Computed values

At the r2SCAN level, the Sc-Ti-In compound Sc$_{12}$TiIn$_3$ (space group #123) shows a number of interstitial electrons per formula unit of 0.62. According to r2SCAN, the Er-Mg compound Er$_2$Mg (space group #139) has a number of interstitial electrons per formula unit of 0.13. At the r2SCAN level, the Ba-Mg-Cu compound Ba$_6$MgCu$_2$ (space group #71) shows a number of interstitial electrons per formula unit of 0.29. At the r2SCAN level, the Ba-Rh-Sn compound Ba$_6$RhSn$_2$ (space group #14) shows a number of interstitial electrons per formula unit of 0.25. According to r2SCAN, the Sc-Cu compound Sc$_5$Cu$_3$ (space group #123) has a number of interstitial electrons per formula unit of 0.12. According to r2SCAN, La$_{12}$Co$_6$Si (lanthanum cobalt silicide) (space group #204) has a number of interstitial electrons per formula unit of 0.58. At the r2SCAN level, the Cs-K-Au compound Cs$_3$KAu$_3$ (space group #12) shows a number of interstitial electrons per formula unit of 0.08. According to r2SCAN, Ba$_6$Ge$_2$N (space group #14) has a number of interstitial electrons per formula unit of 0.33. At the r2SCAN level, the Mg-Zr compound Mg$_5$Zr$_7$ (space group #8) shows a number of interstitial electrons per formula unit of 0.10. At the r2SCAN+rVV10 level, La$_6$As$_5$ (lanthanum arsenide) (space group #12) shows a number of interstitial electrons per formula unit of 0.17. At the r2SCAN level, Y$_6$Ag$_2$C (yttrium silver carbide) (space group #14) shows a number of interstitial electrons per formula unit of 0.61. According to r2SCAN, Sr5Si2P (space group I4/mcm) has a number of interstitial electrons per formula unit of 0.34. According to r2SCAN+rVV10, SrCrC (space group P4/nmm) has a number of interstitial electrons per formula unit of 0.08. At the r2SCAN level, Y$_5$Ge$_2$Sb (space group #140) shows a number of interstitial electrons per formula unit of 0.32. At the r2SCAN level, Ca$_4$UN$_4$ (calcium uranium nitride) (space group #12) shows a number of interstitial electrons per formula unit of 0.52. According to r2SCAN, ScHf3Cu2 (space group P4mm) has a number of interstitial electrons per formula unit of 0.25. According to r2SCAN, Zr$_6$O$_2$N (space group #58) has a number of interstitial electrons per formula unit of 0.24. According to r2SCAN, Sc$_5$Cu$_2$Te (scandium copper telluride) (space group #140) has a number of interstitial electrons per formula unit of 0.29. At the r2SCAN level, the Ba-Ag-In compound Ba$_5$Ag$_2$In (space group #140) shows a number of interstitial electrons per formula unit of 0.06. According to r2SCAN+rVV10, Ba$_6$Se$_5$ (barium selenide) (space group #12) has a number of interstitial electrons per formula unit of 0.43.